DFT results

Q: What does HSE06+SOC give for electrons as charge carriers in CuSe3SrY (Cmcm, #63)?
A: The Seebeck coefficient at 300 K (doping 1e+18 per cm³) is -431 μV/K, the Seebeck coefficient at 300 K (doping 1e+19 per cm³) is -238 μV/K and the Seebeck coefficient at 300 K (doping 1e+20 per cm³) is -83 μV/K.

Task: estimate the r2SCAN meta-GGA result for TiGeAs (P4/nmm).
Answer: absorption of a small sphere in water (400 to 700 nm) 7.1 μm²/μm³ and absorption of a small sphere in water (700 to 1350 nm) 5.5 μm²/μm³

Task: estimate the r2SCAN meta-GGA result for Gd4B4O11F2 (C2/c).
Answer: energy above hull 16 meV/atom, cohesive energy 6.89 eV/atom and density 6.80 g/cm³

Q: What does r2SCAN+SOC give for CGeSc2 (R3m, #160)?
A: The energy of formation is -0.75 eV per atom.